Calculated properties

r2SCAN+rVV10 predicts that YCuSnTe3 in Cmcm has a calculated derivative of the smallest direct gap with respect to ln V of -0.23 eV and a bulk modulus (K) of 45.8 GPa.
r2SCAN predicts that SrZr4(AsO4)6 in R-3 has a calculated derivative of the smallest direct gap with respect to ln V of -3.51 eV and a bulk modulus (K) of 45.0 GPa.